Simulation summary

Ti₂FeCoIr₂In₂ (space group No. 115) by r2SCAN meta-GGA → total magnetic moment 0.00 μB per formula unit
Ba₄Al₅Te₁₁I (space group No. 82) by HSEsol → magnetic moment 0.00 μB per formula unit